Calculated properties

According to DFT-r2SCAN, trigonal NaGaPH (space group P3m1, No. 156) has a formation energy per atom of -0.45 eV atom⁻¹.
At the DFT-HSE06 level, cubic BaSrTlTaO6 (space group F-43m, No. 216) shows a formation energy per atom of -2.44 eV atom⁻¹.
According to optB86b-vdW, monoclinic CoPS3 (space group C2/m, No. 12) has a formation energy per atom of -0.28 eV atom⁻¹.
According to DFT-HSE06, trigonal LiGeSbTe3 (space group P3m1, No. 156) has a formation energy per atom of -0.33 eV atom⁻¹.
At the DFT-r2SCAN level, tetragonal Nb8InSb (space group P4/mmm, No. 123) shows a formation energy per atom of -0.08 eV atom⁻¹.
At the AM05 level, Mg2HgZn2Se5 (space group R3m) shows a formation energy per atom of -0.77 eV atom⁻¹.
According to DFT (LDA), hexagonal Ti2Zn (space group P63/mmc, No. 194) has a formation energy per atom of -0.11 eV atom⁻¹.
According to PET-OMATPES (a learned potential that was trained on r2SCAN), at its own relaxed structure and not DFT's, NaCl-type LaS has a formation energy per atom of -2.44 eV atom⁻¹. In experiments on it, the formation enthalpy is -2.363 eV/atom (298 K).
At the r2SCANh level, trigonal Li24Zr15N28 (space group P3, No. 143) shows a formation energy per atom of -1.37 eV atom⁻¹.
According to rVV10, trigonal CdGa2GeO6 (space group P-3m1, No. 164) has a formation energy per atom of -1.57 eV atom⁻¹.
According to MS0, tetragonal ordered Cd0.5Zn0.5PbBi2 (space group I-4, No. 82) (remark: doubtful: it includes the strain energy of another functional's geometry) has a formation energy per atom of 0.11 eV atom⁻¹.
At the r2SCAN+rVV10 level, tetragonal Ba2PaSe2S2 (space group I4/mmm, No. 139) shows a formation energy per atom of -2.14 eV atom⁻¹.
At the DFT-r2SCAN level, trigonal Cs3Sb3O8 (space group P-3m1, No. 164) shows a formation energy per atom of -1.50 eV atom⁻¹.
According to r2SCAN+U+rVV10, tetragonal Cs2CuCdCl6 (space group I4/mmm, No. 139) has a formation energy per atom of -1.59 eV atom⁻¹.
According to RPA@r2SCAN, hexagonal Mg2PtAl (space group P63/mmc, No. 194) has a formation energy per atom of -0.72 eV atom⁻¹.
At the r2SCAN+rVV10 level, AgGaP2S6 (space group C2) shows a formation energy per atom of -0.40 eV atom⁻¹.
According to DFT (LDA), trigonal ordered Hf0.5Ti0.5S2 (space group P-3m1, No. 164) (2/2 superlattice) (remark: doubtful: it includes the strain energy of another functional's geometry) has a formation energy per atom of -1.37 eV atom⁻¹.
According to HSE06+D3(BJ), monoclinic ordered GaScSe1.5Te1.5 (space group P2/m, No. 10) has a formation energy per atom of -1.05 eV atom⁻¹.
According to r2SCAN+rVV10, orthorhombic VTc2O9 (space group Cmc21, No. 36) has a formation energy per atom of -1.74 eV atom⁻¹.
At the DFT-r2SCAN level, monoclinic Ti4Ta4W3 (space group C2/m, No. 12) shows a formation energy per atom of -0.01 eV atom⁻¹.
According to r2SCAN+rVV10, SrIn2Sn2 (space group P-3m1) has a formation energy per atom of -0.39 eV atom⁻¹.
At the r2SCAN+D3(BJ) level, Ga3In2S2 (space group R-3m) shows a formation energy per atom of -0.09 eV atom⁻¹.
At the r2SCAN+rVV10 level, triclinic C11H12Cl3NO3 (space group P-1, No. 2) shows a formation energy per atom of -0.30 eV atom⁻¹.
According to DFT-r2SCAN, tetragonal ordered In0.5Ga0.5Pb (space group P4/nmm, No. 129) has a formation energy per atom of 0.06 eV atom⁻¹.
According to DFT-r2SCAN, rhombohedral Hf2PtAl3 (space group R-3m, No. 166) has a formation energy per atom of -0.82 eV atom⁻¹.
At the DFT-r2SCAN level, monoclinic Ca9CdO10 (space group C2/m, No. 12) shows a formation energy per atom of -3.03 eV atom⁻¹.
According to DFT-HSE06, orthorhombic InAl5P6 (space group C222, No. 21) has a formation energy per atom of -0.66 eV atom⁻¹.
According to r2SCAN+U, kutnohorite CaMn(CO3)2 has a formation energy per atom of -2.19 eV atom⁻¹.
At the r2SCAN+rVV10 level, monoclinic ordered ZnSnSb0.5As1.5 (space group C2, No. 5) shows a formation energy per atom of -0.19 eV atom⁻¹.
According to BEEF-vdW, La6Sn3O2 (space group I4/mmm) has a formation energy per atom of -1.53 eV atom⁻¹.
At the PET-MAD-S 1.6 (machine-learned potential) level, cubic ordered V3As0.75P0.25 (space group Fm-3, No. 202) shows a formation energy per atom of -0.57 eV atom⁻¹.
According to DFT-PBEsol, AgInSn5 (space group P4/mmm) has a formation energy per atom of 0.07 eV atom⁻¹.